{"compound": "Li8Te3SeO16", "space_group": "P2", "method": "SOGGA", "remark": "doubtful: it includes the strain energy of another functional's geometry", "energy of mixing from Li2TeO4 and Li2SeO4 in the P4122 structure [meV/atom]": 4.922}